Simulation summary

r2SCAN run on Pr2Co2Al in Immm finished: TMF (4f moments excluded) = 755 K, Curie–Weiss temperature excluding 4f moments = 755 K, magnon band width = 634 meV